| compound | symmetry | system | method | remark | result |
|---|---|---|---|---|---|
| AlAuTi2 | P4/mmm, tetragonal | - | DFT-r2SCAN | - | NN Au–Al separation 2.78 Å; smallest titanium–titanium separation d_min 2.78 Å |
| RuCaB | P4/nmm, tetragonal | - | vdW-DF3-opt2 | - | net spin moment 0.0 μ_B/atom |
| ordered Sn0.1Ge0.3Si0.6 | Imm2, orthorhombic | -1.5% (100) biaxial strain | DFT-r2SCAN | doubtful: differences from other cells or methods may come from unequal k-meshes, smearings or other settings | min. optical phonon freq. at Γ (imag. as negative) 57.30 1/cm |
| Ag3K3As2 | R-3m, rhombohedral | holes | HSE06+SOC | - | Seebeck coefficient at 300 K and a carrier concentration of 1e+18 cm⁻³ 455 μV K⁻¹; Seebeck coefficient at 300 K and a carrier concentration of 1e+19 cm⁻³ 264 μV K⁻¹; Seebeck coefficient at 300 K and a carrier concentration of 1e+20 cm⁻³ 124 μV K⁻¹; Seebeck coefficient at 300 K and a carrier concentration of 1e+21 cm⁻³ 83 μV K⁻¹ |
| CaZnSi | P63/mmc | - | DFT-r2SCAN | - | cell parameter a 4.197 Å; c-axis lattice parameter 8.293 Å; density 3.505 g/cm^3; mean nearest-neighbour distance 2.679 Å; shortest bond length from Zn to its first coordination sphere 2.423 Å; maximum distance from Zn to its first-shell neighbors 2.423 Å |
| interface between LaOs2 and c-BN(001) | - | - | DFT-r2SCAN | - | interface energy per unit area 2.25 J/m^2 |
| Ni2CaO5 | Pmmn, orthorhombic | Pt_Ni center, 1 out of 8 | MS-PBEl | - | DOS within ~0.4 eV of E_F 0.222 states/eV per atom; spin polarization around the Fermi energy 36.23 %; total spin moment m_s of the cell 6.061 Bohr magnetons; maximum local spin moment 0.858 Bohr magnetons |
| orthorhombic GeSe | - | Ga_Ge center | DD-RSH-CAM | - | ZPL energy for electron capture by the 0 charge state 0.86 eV; reorganisation energy λ for electron capture by a centre of charge 0 0.36 eV; mean energy of the phonons coupled to electron capture by a center of charge 0 20 meV; HR factor S, lower limit (e⁻ capture, charge state 0) 17.7; classical barrier for nonradiative electron capture in the 0 charge state 0.18 eV; emission maximum assuming radiative electron capture by a center of charge 0 0.50 eV |
| Ga3Al3Sb2PAs3 | Cm | +3% uniaxial strain along [100] | PBEsol0 | - | calculated minimum vertical band gap 2.261 eV |
| SnGaMgSc | Pmmm, orthorhombic | - | DFT-r2SCAN | - | average Bader volume per Sc atom 12.9 Å3; average Bader volume per Mg atom 7.0 Å3; average Bader volume per Ga atom 27.2 Å3; average Bader volume per Sn atom 33.9 Å3 |
| As2Te3(001) with a BiGaO3(001) overlayer | - | - | r2SCAN+rVV10 | - | ideal work of separation 0.339 J/m^2; shortest interatomic distance across the interface 2.44 Å; potential step due to the interface dipole 0.0634 eV |
| Al2Ag3La | P6/mmm, hexagonal | - | DFT-r2SCAN | - | electric field gradient V_zz at La 2.14 ×10²¹ V/m²; (V_xx − V_yy)/V_zz at the La site 0.00; magnitude of C_Q(La) 10.7 MHz; frequency of the uppermost La NQR line 2.28 MHz; electric field gradient V_zz at Al -1.84 ×10²¹ V/m²; (V_xx − V_yy)/V_zz at the Al site 0.00 |